{"formula": "Eu3CdO (europium cadmium oxide)", "sg": "Pm-3m, No. 221", "case": "(100)-oriented surface", "xc": "r2SCAN", "remark": "on the Eu2O side of (100), N next to Eu, H to Eu and O", "activation barrier E_a for NH3(ads) dissociation calculated with the r2SCAN functional [eV]": 0.71, "dissociative adsorption barrier of gas-phase NH3 (r2SCAN) [eV]": 0.15, "r2SCAN transition-state energy for NH3 dissociation [eV]": 0.15}